DFT results

Crystal	Symmetry	Theory	Result
Pd3Pt2Bi2	C2/m	DFT-r2SCAN	unit cell volume (Z = 2) 265.7 Å³
Li2PbGeTe3Se	Cm	MACE-MPA-0 (machine-learned potential)	cell volume 483.5 Å³; number of formula units Z 2
GaVO3	P63/mmc	r2SCAN+U	volume of the conventional unit cell 103.8 Å³; number of formula units Z 2
Ta2Te	P4/nmm	rev-vdW-DF2	cell volume V (6 atoms) 129.6 Å³